Simulation summary

cubic KHgF₃(100)/orthorhombic Si₂CN₄(100) heterojunction
functional: r²SCAN+rVV10 with HSE06 band edges
valence-band offset (KHgF₃ minus Si₂CN₄): -0.0828 eV
conduction-band offset (KHgF₃ minus Si₂CN₄): -3.68 eV

cubic BaSnO₃(110)/cuprite Cu₂O(110) heterojunction
functional: r²SCAN+rVV10 with HSE06 band edges
valence-band offset (BaSnO₃ minus Cu₂O): -2.03 eV
conduction-band offset (BaSnO₃ minus Cu₂O): -1.39 eV

orthorhombic TlF(100)/zinc-blende ZnTe(110) heterojunction
functional: r²SCAN+rVV10 with HSE06 band edges
valence-band offset (TlF minus ZnTe): -0.715 eV
conduction-band offset (TlF minus ZnTe): 0.746 eV

monoclinic NdS₂(100)/chalcopyrite MgGeAs₂(001) heterojunction
functional: r²SCAN+rVV10 with HSE06 band edges
remark: 4f levels left out
valence-band offset (NdS₂ minus MgGeAs₂): -1.11 eV
conduction-band offset (NdS₂ minus MgGeAs₂): -1.61 eV